compound, space group, case, method, remark, result
Al2AsSe4, P4/nnc, -, r2SCAN+rVV10, -, formation enthalpy -0.70 eV atom⁻¹
Ba3Mn2TiO9, P63/mmc, -, r2SCAN+U, -, mean local plus induced spin moment per Mn atom 3 μ_B
KTl2UI6, R3, -, r2SCAN+U, -, energy offset ΔE to the next same-spin valence band 0.00 eV; energy spacing ΔE between the α- and β-spin valence-band tops 1.12 eV
CsV2CTe2, P4/mmm, "double counting: fixed, bands: pbesol, kelvin: 600", "PBEsol+DMFT at 600 K with a fixed double counting, paramagnetic", -, "DMFT bandgap Eg in the PM phase 0.0 eV; ratio of the DMFT effective mass to the band mass 2.92; DMFT Sommerfeld coefficient Cel/T per formula unit 31.2 mJ/(mol K²); DMFT long-time local moment along one axis in the paramagnetic state, maximum over sites 1.22 μ_B; largest instantaneous local magnetic moment along one axis from DMFT 2.10 μ_B"
YRhZn, Pnma, -, r2SCAN meta-GGA, -, median phonon energy weighted by contribution to the resistivity at 77 K 11 meV
Mg2MnAl3S8, R-3m, T = 600 K, r2SCAN meta-GGA, "metallic, and in good metals electrons carry most of the heat; the lattice part leaves out scattering by electrons, so may be too high", lattice contribution to the thermal conductivity parallel to a 3.3 W/(m K); lattice contribution to the b-axis thermal conductivity 3.3 W/(m K); c-axis phonon thermal conductivity kph 3.0 W/(m K)
RaGdCuS3, Cmcm, -, r2SCAN meta-GGA, -, electron DOS mass mde 0.64 m_0; effective conduction band density of states (300 K) 1.3e+19 per cm³; energy separation to the next conduction band of the same spin 0.50 eV; hole effective mass 1.2 m_0; density of states effective mass of holes 1.3 m_0; effective valence band density of states (300 K) 3.7e+19 per cm³
LaPbSbO6, P312, -, GGA-PBEsol, -, elastic modulus C33 138.8 GPa; elastic modulus C44 55.81 GPa; νH 0.330; polycrystalline longitudinal sound velocity 5.199 km s⁻¹; polycrystalline shear wave velocity 2.622 km s⁻¹; Debye temperature from elastic constants 356.3 K